Sc5PdNi4 (P4/mmm) by r²SCAN -> unit cell volume 160.5 Å³, number of formula units Z 1
Bi1 Ca6 N2 Sb1 (Fm-3m) by GGA-PBE -> unit cell volume 938.1 Å³, number of atoms in the cell 40
intermetallic MgYPt₄ (F-43m) by HSE06 -> cell volume V 427.2 Å³, number of atoms in the cell 24
Cu₂Ni₃S₄ (copper nickel sulfide) (I-42d) by r2SCAN+rVV10 -> conventional cell volume (36 atoms) 546.8 Å³
intermetallic CrRu₄Ga₃ (I4/mmm) by r²SCAN -> unit cell volume 215.2 Å³, number of formula units Z 2
Br2 Cl1 Rb3 (P-3m1) by HSE06 -> unit cell volume (6 atoms) 243.0 Å³
MnVP₂ (manganese vanadium phosphide) (P-3m1) by PET-OMat-S (machine-learned potential) -> unit cell volume (4 atoms) 51.12 Å³, volume per atom 12.78 Å³
rock-salt SrTe (Fm-3m) by LDA -> volume of the unit cell 278.6 Å³, number of formula units Z 4, volume per atom 34.83 Å³
HfTaC2 (R-3m) by MACE-MPA-0 (machine-learned potential) -> volume of the conventional unit cell (hexagonal axes) 140.8 Å³, number of atoms in the cell 12, volume per atom 11.73 Å³
C1 La1 O1 (C2/m) by r2SCAN+rVV10 -> unit cell volume (12 atoms) 205.1 Å³, volume per atom 17.09 Å³
Mg2ZnNpO6 (R3) by r²SCAN -> conventional cell volume (hexagonal axes, Z = 3) 342.3 Å³
FeSe (Fm-3m) by PET-OMat-S (machine-learned potential) (remark: not the ground state) -> cell volume V 138.4 Å³, number of atoms in the cell 8, volume per atom 17.29 Å³
BaGa₄O₇ (barium gallium oxide) (P-31c) by r²SCAN -> unit cell volume 306.5 Å³, number of formula units Z 2
LaHfN₂ (lanthanum hafnium nitride) (R-3m) by r2SCAN+rVV10 -> cell volume V (hexagonal axes) 170.4 Å³, number of atoms in the cell 12, volume per atom 14.20 Å³
Au1 C2 N2 Tl1 (R-3m) by r²SCAN -> conventional cell volume (hexagonal axes, Z = 3) 416.7 Å³
ScMn₆Ge₆ (scandium manganese germanide) (P6/mmm) by r²SCAN -> cell volume V 184.2 Å³, number of atoms in the cell 13, volume per atom 14.17 Å³
Ba₂GdUO₆ (barium gadolinium uranium oxide) (Fm-3m) by r2SCAN+U -> unit cell volume 684.0 Å³, number of formula units Z 4, volume per atom 17.10 Å³
C1 N3 Sr1 Th3 (Pm-3m) by HSE06 -> unit cell volume 142.8 Å³, number of formula units Z 1
VOCl (Pmmn) by GGA-PBEsol -> cell volume V (6 atoms) 96.48 Å³, volume per atom 16.08 Å³
SbNO (P-4) by PET-OMat-S (machine-learned potential) -> cell volume V (Z = 4) 243.0 Å³, volume per atom 20.25 Å³
ω-Mo by MS2 -> cell volume (3 atoms) 47.37 Å³
Li2FeO2 (P42/nmc) by r2SCAN+U -> volume of the unit cell 99.30 Å³, number of atoms in the cell 10
Nb₄Mo₃Ge (niobium molybdenum germanide) (Im-3m) by r²SCAN -> volume of the unit cell 267.0 Å³, number of atoms in the cell 16, volume per atom 16.69 Å³
PbTiTe₃ (lead titanium telluride) (R3m) by rev-vdW-DF2 -> unit cell volume (hexagonal axes) 456.8 Å³, number of formula units Z 3, volume per atom 30.45 Å³
intermetallic Nb₄Li₃ (P6/mmm) by LDA -> conventional cell volume 107.8 Å³, number of formula units Z 1
GaAsO4 (Cmmm) by r²SCAN -> conventional cell volume (Z = 2) 114.8 Å³
Y₄InSe₃ (yttrium indium selenide) (R-3m) by r²SCAN -> cell volume V (hexagonal axes, 24 atoms) 607.4 Å³
C19H15BiO4S (P-1) by r2SCAN+rVV10 -> volume of the conventional unit cell (80 atoms) 841.6 Å³
Ag2 Si1 Te4 Zn1 (I-4) by HSE06 -> cell volume 481.9 Å³, number of atoms in the cell 16
Ni29Ir2O32 (C2/m) by r2SCAN+U -> cell volume V 1181 Å³, number of atoms in the cell 126, volume per atom 9.370 Å³
BaBi₂F₈ (barium bismuth fluoride) (C2/m) by r2SCAN+rVV10 -> volume of the unit cell 328.0 Å³, number of atoms in the cell 22, volume per atom 14.91 Å³
CaCoN (calcium cobalt nitride) (P4₂/mmc) by r²SCAN -> conventional cell volume (6 atoms) 89.34 Å³